HSE06 predicts that a zinc-on-tungsten antisite (ZnW) in monoclinic WZnSr$_2$O$_6$ (remark: The perfect crystal gains by a distortion that a defect or a carrier set off in another calculation, so it is probably unstable at 0 K, and these numbers are for the undistorted form) has a (-1/+1) thermodynamic transition level above the valence band edge of 1.18 eV, a (-1/+1) thermodynamic transition level below the conduction band edge of 3.41 eV, a (-2/-1) thermodynamic transition level above the valence band edge of 1.30 eV, a (-2/-1) thermodynamic transition level below the conduction band edge of 3.29 eV, a (-3/-2) thermodynamic transition level above the valence band edge of 1.86 eV and a (-3/-2) thermodynamic transition level below the conduction band edge of 2.72 eV.
DD-RSH-CAM predicts that N vacancy in C10H6N2O4 in P-1 (site 2i at 0.42 0.03 0.19) has a (0/+1) thermodynamic transition level above the valence band edge of 0.55 eV, a donor ionization energy (0/+1) of 3.52 eV, an acceptor ionization energy (-1/0) of 3.29 eV and a (-1/0) thermodynamic transition level below the conduction band edge of 0.77 eV.
PBE0 predicts that the nitrogen–magnesium complex (NO–MgIn) in cubic In$_2$O$_3$ (remark: the host may rearrange around Mg_In–N_O(+4)) has a (+2/+4) thermodynamic transition level above the valence band edge of 1.38 eV.
HSE06 predicts that a lithium-on-calcium substitution (LiCa) in orthorhombic ZrCaO$_3$ has a (-1/+1) thermodynamic transition level above the valence band edge of 1.00 eV and a (-1/+1) thermodynamic transition level below the conduction band edge of 4.66 eV.
r2SCAN+rVV10 with HSE06 band edges gives a sulfur monovacancy (VS) in TiZrS$_4$ in C2/m, monoclinic (4i site at (0.12, 0, 0.77)) (remark: further charges may be stable) a (+1/+2) thermodynamic transition level above the valence band edge of 0.93 eV and a (+1/+2) thermodynamic transition level below the conduction band edge of 0.19 eV.
r2SCAN with HSE06 band edges gives a phosphorus monovacancy (VP) in FePS in P2$_1$/c, monoclinic (remark: further charges may be stable) an acceptor ionization energy (-1/0) of 0.67 eV and a (-1/0) thermodynamic transition level below the conduction band edge of 0.53 eV.
DD-RSH-CAM gives a nitrogen-on-oxygen substitution (NO) in Pr$_5$Si$_2$O$_{17}$Se$_3$F in P$\bar{1}$, triclinic (2i site at (0.36, 0.67, 0.09)) (remark: further charges may be stable; 4f levels left out) a (-1/+1) thermodynamic transition level above the valence band edge of 3.22 eV and a (-1/+1) thermodynamic transition level below the conduction band edge of 3.95 eV.
HSE06 predicts that a bismuth monovacancy (VBi) in GaBiTe in Cm, monoclinic (site 2a: 0 0 0) has a (0/+1) thermodynamic transition level above the valence band edge of 0.18 eV, a donor ionization energy (0/+1) of 1.32 eV, an acceptor ionization energy (-1/0) of 0.95 eV and a (-1/0) thermodynamic transition level below the conduction band edge of 0.54 eV.
r2SCAN+rVV10 with HSE06 band edges gives O on F's site in Ca2BiF in P21/c (remark: further charges may be stable) an acceptor ionization energy (-1/0) of 0.22 eV and a (-1/0) thermodynamic transition level below the conduction band edge of 1.34 eV.
HSE06 gives Zr on Er's site in Er2HfS5 in Pnma (remark: further charges may be stable; 4f levels left out) a (0/+1) thermodynamic transition level above the valence band edge of 1.64 eV and a donor ionization energy (0/+1) of 0.44 eV.
r2SCAN+rVV10 with HSE06 band edges predicts that an arsenic-on-selenium substitution (AsSe) in InSiSe$_3$ in P$\bar{3}$1m, trigonal has a (+1/+3) thermodynamic transition level above the valence band edge of 0.59 eV, a (+1/+3) thermodynamic transition level below the conduction band edge of 1.04 eV, an acceptor ionization energy (-1/0) of 0.81 eV and a (-1/0) thermodynamic transition level below the conduction band edge of 0.83 eV.
HSE06 predicts that a titanium-on-tantalum substitution (TiTa) in TaAlCaO$_5$ in C2/c, monoclinic has a (+1/+2) thermodynamic transition level above the valence band edge of 0.99 eV, a (+1/+2) thermodynamic transition level below the conduction band edge of 4.55 eV, a (-1/+1) thermodynamic transition level above the valence band edge of 1.30 eV, a (-1/+1) thermodynamic transition level below the conduction band edge of 4.24 eV, a (-2/-1) thermodynamic transition level above the valence band edge of 4.96 eV and a (-2/-1) thermodynamic transition level below the conduction band edge of 0.59 eV.
r2SCAN with HSE06 band edges predicts that a thulium-on-calcium substitution (TmCa) in Al$_2$Ca$_3$As$_4$ in C2/c, monoclinic (4e Wyckoff site, (x, y, z) = (0, 0.1, 0.25)) (remark: 4f levels left out) has a (0/+1) thermodynamic transition level above the valence band edge of 1.58 eV and a donor ionization energy (0/+1) of 0.15 eV.
r2SCAN with HSE06 band edges gives N replacing As (N<sub>As</sub>) in Ti<sub>2</sub>Ir<sub>2</sub>BiAs in Pm, no. 6 (Wyckoff position 1a (0.99, 0, 0.51)) (remark: further charges may be stable) a (-2/-1) thermodynamic transition level above the valence band edge of 0.33 eV, a (-2/-1) thermodynamic transition level below the conduction band edge of 0.91 eV, a (-3/-2) thermodynamic transition level above the valence band edge of 0.77 eV and a (-3/-2) thermodynamic transition level below the conduction band edge of 0.47 eV.
HSE06 predicts that a strontium-on-zirconium substitution (SrZr) in ZrO$_2$ in P4$_2$/nmc, tetragonal (remark: further charges may be stable) has a (-2/0) thermodynamic transition level above the valence band edge of 1.24 eV and a (-2/0) thermodynamic transition level below the conduction band edge of 4.48 eV.
HSE06 gives an antimony monovacancy (VSb) in AlGa$_7$Sb$_8$ in F$\bar{4}$3m, cubic (16e Wyckoff site, (x, y, z) = (0.37, 0.37, 0.37)) (remark: further charges may be stable) a (-1/+1) thermodynamic transition level above the valence band edge of 0.50 eV, a (-1/+1) thermodynamic transition level below the conduction band edge of 0.42 eV, a (-3/-1) thermodynamic transition level above the valence band edge of 0.55 eV and a (-3/-1) thermodynamic transition level below the conduction band edge of 0.38 eV.